Calculated properties

Crystal; Symmetry; Functional; Result
TiSiC2; P-4m2; PET-OMat-S (machine-learned potential); unit cell volume (Z = 1) 47.85 Å³
MoNbTa; Fmm2; r2SCAN; volume of the conventional unit cell (Z = 4) 205.8 Å³
W3MoS2Se6; Pm; PBE+D3(BJ); "volume of the unit cell 230.1 Å³; number of formula units Z 1"
AgEuTeF; P4/nmm; PBEsol; "unit-cell volume (8 atoms) 168.2 Å³; volume per atom 21.03 Å³"